Calculated properties

Within PBEsol+SOC, Pt3Si (space group C2/m) is found to have a superconducting transition temperature for μ* = 0.10 of 0.00 K and a superconducting transition temperature for μ* = 0.16 of 0.00 K.

Co<sub>2</sub>Al<sub>2</sub>Si (space group No. 164) was studied in r2SCAN, where its superconducting transition temperature for μ* = 0.10 equals 0.00 K and its superconducting transition temperature for μ* = 0.16 equals 0.00 K.

Y<sub>3</sub>Ir<sub>2</sub>In<sub>3</sub> (space group No. 189) was studied in PBEsol+SOC, where its superconducting transition temperature for μ* = 0.10 equals 1.9 K and its superconducting transition temperature for μ* = 0.16 equals 0.72 K.

SrAlSi (space group No. 187) was studied in r2SCAN, where its superconducting transition temperature for μ* = 0.10 equals 6.2 K and its superconducting transition temperature for μ* = 0.16 equals 3.5 K.

KAu<sub>5</sub> (space group No. 191) was studied in PBEsol+SOC, where its superconducting transition temperature for μ* = 0.10 equals 0.00 K and its superconducting transition temperature for μ* = 0.16 equals 0.00 K.

Within r2SCAN, CuAuSn (space group I4/mmm) is found to have a superconducting transition temperature for μ* = 0.10 of 0.73 K and a superconducting transition temperature for μ* = 0.16 of 0.19 K.

Sc3P2Te (space group P63/mmc) was studied in r2SCAN, where its superconducting transition temperature for μ* = 0.10 equals 0.00 K and its superconducting transition temperature for μ* = 0.16 equals 0.00 K.